{"formula": "AcAlP₂", "sg": "Pnma", "xc": "r²SCAN", "cell volume V (Z = 4) [Å³]": 387.5}
{"formula": "Ti2BiSb3", "sg": "Fmm2", "xc": "LDA", "conventional cell volume [Å³]": 508.3, "number of formula units Z": 4}
{"formula": "GeSSe", "sg": "Cmmm", "xc": "HSE06+D3(BJ)", "cell volume V [Å³]": 294.2, "number of atoms in the cell": 12, "volume per atom [Å³]": 24.52}
{"formula": "ZnB₂O₄", "sg": "R3̄", "xc": "r²SCAN", "volume of the unit cell (hexagonal axes) [Å³]": 1061, "number of formula units Z": 18}
{"formula": "Li₂CuBi", "sg": "F4̄3m", "xc": "BLYP", "unit cell volume (16 atoms) [Å³]": 295.0}
{"formula": "Ge", "xc": "PBE", "volume of the unit cell (8 atoms) [Å³]": 191.8, "volume per atom [Å³]": 23.98}
{"formula": "CdBeGeO₄", "sg": "Pnma", "xc": "HSE06", "unit cell volume [Å³]": 294.3, "number of formula units Z": 4}
{"formula": "ScTaIr6", "sg": "P4/mmm", "xc": "r²SCAN", "unit-cell volume [Å³]": 119.4, "number of formula units Z": 1}